Simulation summary

## NdRu2BeC in Cmcm
PBEsol, quasi-harmonic to first order results
PBEsol mean coefficient of linear thermal expansion (CLTE) between 300 and 1000 K: 8.2 10⁻⁶/K
orientationally averaged linear TEC α at room temperature (GGA-PBEsol): 7.2 10⁻⁶/K
mode-averaged Grüneisen parameter at room temperature calculated with the PBEsol functional: 1.55
PBEsol temperature derivative of pressure at constant volume at room temperature: 3.75 MPa/K

## CuMg4La in P-62m, #189
PBEsol, quasi-harmonic to first order results
PBEsol mean coefficient of linear thermal expansion (CLTE) between 300 and 1000 K: 18.2 10⁻⁶/K
orientationally averaged linear TEC α at room temperature (GGA-PBEsol): 17.5 10⁻⁶/K
mode-averaged Grüneisen parameter at room temperature calculated with the PBEsol functional: 1.34
PBEsol temperature derivative of pressure at constant volume at room temperature: 2.35 MPa/K

## InNi3As in Pbcm, #57
PBEsol, quasi-harmonic to first order results
PBEsol mean coefficient of linear thermal expansion (CLTE) between 300 and 1000 K: 15.0 10⁻⁶/K
orientationally averaged linear TEC α at room temperature (GGA-PBEsol): 14.3 10⁻⁶/K
mode-averaged Grüneisen parameter at room temperature calculated with the PBEsol functional: 2.26
PBEsol temperature derivative of pressure at constant volume at room temperature: 6.61 MPa/K

## BiPr2N in P4/nmm, #129
PBEsol, quasi-harmonic to first order results
PBEsol mean coefficient of linear thermal expansion (CLTE) between 300 and 1000 K: 9.8 10⁻⁶/K
orientationally averaged linear TEC α at room temperature (GGA-PBEsol): 9.4 10⁻⁶/K
mode-averaged Grüneisen parameter at room temperature calculated with the PBEsol functional: 1.22